ordered ZnSn₀.₅Ge₀.₅P₂ (space group P1, no. 1) | SevenNet-l3i5+D3(BJ) (machine-learned potential) | energy per atom referenced to the I4̄ atomic arrangement 0.564 meV atom⁻¹